Simulation summary

Within r²SCAN, In2 Pd5 Ti1 (No. 139) is found to have an unscreened Drude plasma energy of 3.44 eV, a smallest principal value of unscreened ħω_p of 2.97 eV, a lowest bulk plasmon energy of 10.51 eV, an absorptance averaged over the solar spectrum in the opaque limit of 38 %, a light transmittance τ_v of a 10 nm layer of 10 % and a hyperbolic bandwidth of 0.00 eV. Within r²SCAN, Au1 Hf1 Mo1 Ti1 (No. 99) is found to have a ρλ product along the least favorable axis of 11.9 ×10⁻¹⁶ Ω m². Within r2SCAN+rVV10, Au2 S3 Si1 (No. 36) is found to have an E_vac − E_CBM (monolayer) of 3.41 eV, a single-layer thickness (outermost atoms, center to center) of 3.67 Å, an interlayer distance in the bulk crystal of 5.82 Å and a minimum interlayer atom–atom distance of 3.50 Å. Within r²SCAN, the (10-14) face of ecandrewsite (ZnTiO3) is found to have a surface energy of 0.91 J m⁻². Within r2SCAN+rVV10 shifted to the HSE06 gap, Cu1 In1 Sb2 Se5 (No. 36) is found to have a refractive index for 589 nm light polarised parallel to the a-axis of 5.94, a refractive index along the b axis at 589 nm of 4.58 and a real part of the refractive index for E ∥ c at 589 nm of 4.47. Within r²SCAN, Co5 U1 (No. 166) is found to have a D(E_F) with spin-orbit interaction of 0.94 per eV per atom. Within LDA, GeSnC (I41md) (remark: doubtful: it relaxed to a cell whose proportions differ from the given one's by over 8%) is found to have an atomic volume of 18.1 A^3/atom. Br4 Cs2 Hg1 (No. 62) was studied in r2SCAN+rVV10, where its energy above hull (E_hull) equals 5 meV/atom, its E_coh equals 2.61 eV atom⁻¹, its theoretical density equals 4.76 g/cm³ and its formation energy E_f calculated with spin–orbit coupling (SOC) equals -1.434 eV atom⁻¹.